crystal, space group, theory, electric field gradient Vzz at Zn [×10²¹ V/m²], quadrupole asymmetry parameter for zinc, size of the Zn NMR quadrupolar coupling CQ [MHz], highest nuclear quadrupole resonance frequency of zinc [MHz]
Ag1 F5 Zn1, P-1, r²SCAN, 4.01, 0.45, 11.8, 3.42